* Zn<sub>2</sub>Hg<sub>2</sub>Se<sub>3</sub>Te in Cm, (001) plane strained biaxially by +2.4%: PET-MAD-S 1.6 (machine-learned potential) lowest zone-center optical phonon frequency (negative if imaginary) 21.12 cm^-1
* potassium plutonium oxide K<sub>2</sub>PuO<sub>4</sub> in I4/mmm: HSE calculated band-gap energy 2.5 eV
* α-Sr<sub>3</sub>P<sub>2</sub>O<sub>8</sub>, S on the O site, Wyckoff position 6c at (0, 0, 0.33), growth conditions giving the defect its lowest formation energy: r2SCAN with HSE06 band edges defect formation energy of the +2 charge state for E<sub>F</sub> at the valence band edge -1.84 eV, defect formation energy of the +1 charge state for E<sub>F</sub> at the valence band edge -0.15 eV, defect formation energy of the 0 charge state for E<sub>F</sub> at the valence band edge 1.30 eV, defect formation energy of the -1 charge state for E<sub>F</sub> at the valence band edge 8.39 eV, defect formation energy of the -2 charge state for E<sub>F</sub> at the valence band edge 13.90 eV
* hydrodresserite (BaAl<sub>2</sub>(CO<sub>3</sub>)<sub>2</sub>(OH)<sub>4</sub>·3H<sub>2</sub>O): r2SCAN+rVV10 mean atoms-in-molecules (AIM) basin volume for Ba 23.9 Å^3, mean atoms-in-molecules (AIM) basin volume for Al 3.1 Å^3, mean atoms-in-molecules (AIM) basin volume for H 1.7 Å^3, mean atoms-in-molecules (AIM) basin volume for C 3.0 Å^3, mean atoms-in-molecules (AIM) basin volume for O 14.8 Å^3
* Pb on Si(111): r²SCAN interfacial energy γ 0.622 J/m^2
* intermetallic U<sub>4</sub>RuPt in P1: r²SCAN V/N 20 Å³/atom
* intermetallic Sc<sub>6</sub>RuCu in I4/mmm: r²SCAN minimum scandium–copper bond distance d<sub>min</sub> 2.78 Å, minimum scandium–ruthenium bond distance d<sub>min</sub> 2.78 Å, minimum Sc–Sc interatomic distance 3.09 Å
* Ga2Ge2O7 in C2/m: r2SCAN + SOC bandgap (r2SCAN, SOC included) 3.32 eV